Calculated properties

Formula	Symmetry	System	Theory	Surface energy σ [J/m2]
Dy9H11S8	R-3m, rhombohedral	(01-12) slab	r²SCAN+rVV10	1.21